Computed values

| compound | symmetry | functional | equilibrium volume at 300 K (r2SCAN + phonons) [Å^3/atom] |
|---|---|---|---|
| CoNi | R-3m | r²SCAN, at 300 K with vibrations | 10.73 |